With r²SCAN, we obtain for LaPt5Ge2 (space group Immm, No. 71) an absorptive part ε2 of the interband dielectric function averaged from 800 to 2500 nm of 36.

Calculations on Zr5Ru6Al (space group Immm, No. 71) with r²SCAN yield an absorptive part ε2 of the interband dielectric function averaged from 800 to 2500 nm of 24.

With r²SCAN, we obtain for SrMg2Zn2Ga2 (space group R-3m, No. 166) an absorptive part ε2 of the interband dielectric function averaged from 800 to 2500 nm of 18.

With r²SCAN, we obtain for SrCoIrB2 (space group I-4m2, No. 119) an absorptive part ε2 of the interband dielectric function averaged from 800 to 2500 nm of 21.

Calculations on Y4Ni2Ru (space group C2/m) with r²SCAN yield an absorptive part ε2 of the interband dielectric function averaged from 800 to 2500 nm of 33.

Calculations on Au3Cd (space group I4/mmm, No. 139) with r²SCAN yield an absorptive part ε2 of the interband dielectric function averaged from 800 to 2500 nm of 39.

With r²SCAN, we obtain for LaRu2B6 (space group Immm, No. 71) an absorptive part ε2 of the interband dielectric function averaged from 800 to 2500 nm of 32.

Calculations on Zr3Sn (space group Pmmn, No. 59) with r²SCAN yield an absorptive part ε2 of the interband dielectric function averaged from 800 to 2500 nm of 41.

With r²SCAN, we obtain for YScZr2P4 (space group P2/m, No. 10) an absorptive part ε2 of the interband dielectric function averaged from 800 to 2500 nm of 6.9.

With r²SCAN, we obtain for Y2Ir3Si (space group R-3m, No. 166) an absorptive part ε2 of the interband dielectric function averaged from 800 to 2500 nm of 41.

With r2SCAN+rVV10, we obtain for AuAsTe (space group P-1) an absorptive part ε2 of the interband dielectric function averaged from 800 to 2500 nm of 18.

Calculations on Pd5Pt5Al2 (space group C2/m, No. 12) with r²SCAN yield an absorptive part ε2 of the interband dielectric function averaged from 800 to 2500 nm of 60.

With r²SCAN, we obtain for B1 ZrN an absorptive part ε2 of the interband dielectric function averaged from 800 to 2500 nm of 0.49.

With r²SCAN, we obtain for Sc4Ni2PtAu (space group R-3m, No. 166) an absorptive part ε2 of the interband dielectric function averaged from 800 to 2500 nm of 22.

With r²SCAN, we obtain for Ta3Ru5B2 (space group P4/mbm, No. 127) an absorptive part ε2 of the interband dielectric function averaged from 800 to 2500 nm of 11.